DFT results

Sc4SnS2 (Cmcm) / DFT-r2SCAN / Im ε_inter at ħω = 3 eV: 8.6 / Im ε_inter at ħω = 5 eV: 7.8
triclinic NaTbSi2O6 (P-1) / DFT-r2SCAN / volume per atom: 14.1 A^3/atom
orthorhombic Zn2(TeO3)F2 (Pnma) / DFT-r2SCAN / valence-band separation Ev1 − Ev2: 0.00 eV
CuAu-ordered In0.5Ga0.5P / DFT-r2SCAN / density: 4.474 g/cm^3 / average nearest-neighbor distance: 2.425 Å / unit cell dimension a: 4.001 Å / unit-cell edge length c: 5.716 Å / avg. NN distance at the Ga site (4 neighbors): 2.390 Å
orthorhombic Mo2NiRh (Pmm2), lattice parameters set to Mo2IrRh values / DFT-PBEsol / mean density of states in a window of roughly ±0.2 eV centred on EF: 0.824 states/eV per atom / Fermi velocity averaged over the Fermi surface: 3.743 10⁵ m/s / free-carrier plasma energy averaged over all directions: 5.248 eV / bulk resistivity × MFP, directional mean: 8.280 10⁻¹⁶ Ω m²
Ca3Ni4In2 (C2/m) / DFT-r2SCAN (remark: metallic, and in good metals electrons carry most of the heat) / Pugh ratio (K/G): 2.83 / speed of sound (longitudinal): 4.31 km s⁻¹ / transverse acoustic velocity: 2.11 km s⁻¹ / average acoustic velocity: 2.37 km s⁻¹ / Debye temperature: 259 K / κph,min: 0.64 W/m-K
Cs2SnI6 (Fm-3m), holes / HSE06 with spin–orbit coupling / max. power factor/τ (Seebeck magnitude ≥ 100 μV/K, T = 300 K): 7.0 ×10¹⁰ W/(m K² s)
tetragonal Pu5AgHg2 (I4/mmm) / DFT-r2SCAN / volume per atom: 26.2 A^3/atom
tetragonal WPt12In3 (P4/mmm) / DFT-r2SCAN / net magnetic moment μ: 0.01 μB/atom
cubic LaAlO3(110) deposited on cubic BAs(110) / r²SCAN+rVV10 with HSE06 band edges / valence band offset (LaAlO3 relative to BAs): -3.61 eV / conduction band offset (LaAlO3 relative to BAs): -0.49 eV
hexagonal SrAgBi (P63/mmc) / r²SCAN+rVV10 / C11: 107 GPa / C12: 43.8 GPa / C13: 20.2 GPa / C33: 49.7 GPa / C44: 23.7 GPa
Ag4SrAs2 (R-3m) / PBEsol+D3(BJ) (remark: doubtful: it includes the strain energy of another functional's geometry) / E_form: -0.29 eV per atom
rhombohedral Si5O(PO4)6 (R-3), B_Si defect, multiplicity 6, Wyckoff letter c, fractional position 0, 0, 0.43 / r²SCAN with HSE06 band edges (remark: further charges may be stable) / free-to-bound emission linewidth at 300 K (electron capture in charge state 0): 1.08 eV
TaGeP (P4/nmm) / DFT-r2SCAN (remark: without LO-TO splitting) / maximum zone-center phonon frequency (no LO-TO splitting): 360 cm⁻¹
tetragonal TaV2PtN (P4/mmm) / DFT-r2SCAN / intensity reflection coefficient at 450 nm: 54 % / intensity reflection coefficient at 550 nm: 55 % / intensity reflection coefficient at 633 nm: 53 % / intensity reflection coefficient at 650 nm: 53 %
monoclinic SnPtS2Se2 (C2/m) / rVV10 / lowest zone-center optical phonon frequency (negative if imaginary): 78.35 cm⁻¹
RbYS4 (P4/nbm), at 300 K / DFT-r2SCAN / lattice thermal conductivity κL of an individual 100 nm crystallite along the a axis: 2.9 W/m-K / κL ∥ b (within one 100 nm grain): 2.9 W/m-K / c-axis κph within one 100 nm crystallite: 0.98 W/m-K
orthorhombic LaCu2Si2 (Fmmm) / DFT-PBEsol / compression modulus: 119 GPa
L1₂-ordered Pd3Ag / DFT-r2SCAN / C11: 193 GPa / C12: 140 GPa / C44: 73.2 GPa
LiVOsSn (F-43m), on the lattice of LiNbOsSn / PBEsol+DMFT / theoretical bandgap energy: 0.00 eV
monoclinic CuSnSeS2 (C2/m) / DFT-r2SCAN (remark: doubtful: it includes the strain energy of another functional's geometry) / E_form: -0.28 eV per atom
Sb2S3 (C2/m), electrons / r²SCAN with spin–orbit coupling / Seebeck coefficient S at T = 900 K and doping concentration 1e+18 cm⁻³: -629 μV/K / Seebeck coefficient S at T = 900 K and doping concentration 1e+19 cm⁻³: -434 μV/K / Seebeck coefficient S at T = 900 K and doping concentration 1e+20 cm⁻³: -240 μV/K / Seebeck coefficient S at T = 900 K and doping concentration 1e+21 cm⁻³: -73 μV/K
3R-MoSe2, -1% axial strain in the [0001] direction / rev-vdW-DF2 / orientationally averaged effective hole mass (harmonic average): 0.922 m_0 / elastic strain energy: 0.385 meV per atom / σ_uniaxial (tensile > 0): -0.469 GPa [observed: MoSe2 (phase not stated): hole mass = 0.75 m_e (monolayer, spin-resolved, heavier of two spin-split valence bands)]
monoclinic YAgPb2S4 (P2/m) / PET-OMat-S (machine-learned potential) / lowest zone-center optical phonon frequency (negative if imaginary): 13.68 cm⁻¹